DFT results

Within r²SCAN, Ti$_{6}$PtSb in Pm$\bar{3}$ is found to have an electrons per atom (filled shells, Sb 5p) of 3.8 and a band centre from the Fermi level (filled shells, Sb 5p) of -4.16 eV. Mn3Ni4Ge4 in Immm was studied in r²SCAN, where its electrons per atom (filled shells, Ge 4p) equals 3.3 and its band centre from the Fermi level (filled shells, Ge 4p) equals -4.09 eV.